DFT results

With r2SCAN, we obtain for the (11-20) surface of VSe (space group P63/mmc) (ending in Se over V, from the bulk band edges) a surface electron affinity of 3.62 eV.

Calculations on K3Sm(BO3)2 (space group No. 62) with r2SCAN yield a ΔE(VB1–VB2) of 0.00 eV.

With r2SCAN+rVV10, we obtain for a film of RuB2(100) on PdHg(101) a work of separation W_sep of 2.49 J/m^2, a shortest interatomic distance across the interface of 2.16 Å and a ΔΦ (RuB2 relative to PdHg) of 0.416 eV.

Calculations on Si3Ge5 (space group Pmm2) with SevenNet-l3i5 (machine-learned potential) yield a lowest optical-branch frequency at the BZ center (negative for an imaginary mode) of 79.88 cm⁻¹.

With HSE03, we obtain for MnCo7 (space group No. 225) a magnetization M of 2.02 μB per atom.

With rVV10, we obtain for a 2D sheet of Zr3Se4Te2 (space group No. 12) (1 layer) a cleavage energy E_cl of 0.39 J/m^2.

Calculations on α-zinc phosphate with r2SCAN + SOC yield an electronic band gap at the r2SCAN+SOC level of 4.21 eV.

Calculations on HfCoRu2Al2 (space group No. 164) with r2SCAN yield a calculated density of 9.77 g cm⁻³, an energy above the lowest-energy combination of other phases of 42 meV per atom, an energy of cohesion of 5.82 eV per atom and a DOS at the Fermi level of 0.33 per eV per atom.

Calculations on RbKNb2O6 (space group No. 160) with AM05 yield a calculated energy band gap of 2.45 eV.

With HSE06, we obtain for Sr2Co(SeO3)2Cl2 (space group No. 14) a calculated energy band gap of 4.81 eV.

Calculations on Ti3As4 (space group I-43d) with r2SCAN (remark: without LO-TO splitting) yield a highest Γ-point phonon frequency of 241 cm⁻¹.

With r2SCAN, we obtain for K2MgPt2O6 (space group C2/m) a C11 of 218 GPa, a C12 of 71.3 GPa, a C13 of 44.8 GPa, a C22 of 215 GPa, a C23 of 43.7 GPa and a C33 of 127 GPa.